{"formula": "HfBr2", "sg": "No. 194", "xc": "HSE06+D3", "calculated bandgap [eV]": 1.00}
{"formula": "SrCa4InAl5", "sg": "No. 187", "xc": "DFT (r2SCAN)", "calculated bandgap [eV]": 0.00}
{"formula": "ZnCdGeSe4", "sg": "No. 82", "xc": "vdW-DF-cx", "calculated bandgap [eV]": 1.43}
{"formula": "Mo5Ge3", "sg": "No. 140", "case": "ε_[001] = +0.75%, uniaxial", "xc": "hybrid DFT (HSE06)", "calculated bandgap [eV]": 0.00, "expt.": "unstrained Mo5Ge3 (I4/mcm): band gap 0 eV (metallic, no gap)"}